DFT results

At the r²SCAN+rVV10 level, K2P2S6 [Immm, orthorhombic] shows a maximum zone-center phonon frequency without the nonanalytic correction of 666 cm^-1, a phonon frequency ω of the strongest Raman-active mode with 120 < ω < 400 cm⁻¹ of 181 cm^-1, a dS/dΩ of the strongest Raman line within 120–400 cm⁻¹ of 587.8 10⁻⁹ per cm and steradian, a total Raman efficiency S_tot in the 120–400 cm⁻¹ window without LO lines of 1494.2 10⁻⁹ per cm and steradian and an area of the most intense Raman band in the 120–400 cm⁻¹ range as a percentage of the full-spectrum area of 14 %.
At the r²SCAN+rVV10 level, KBa2NPo [Cmcm, orthorhombic] shows a maximum zone-center phonon frequency without the nonanalytic correction of 470 cm^-1, a wavenumber of the most intense Raman band of 170 cm^-1, a Raman scattering efficiency of the strongest peak above 50 cm⁻¹ of 2323.3 10⁻⁹ per cm and steradian, a total Raman efficiency S_tot for shifts above 50 cm⁻¹ without LO lines of 4134.6 10⁻⁹ per cm and steradian and an area of the dominant Raman line normalised to that of the whole spectrum of 56 %.